Computed values

trigonal Hf5ZrO3 in P31m, #157 / PET-OMat-S (machine-learned potential) / volume of the unit cell: 140.1 Å³ / number of formula units Z: 1 / volume per atom: 15.57 Å³
BaIn4 in I4/mmm / GGA-PBEsol / unit cell volume (Z = 2): 293.6 Å³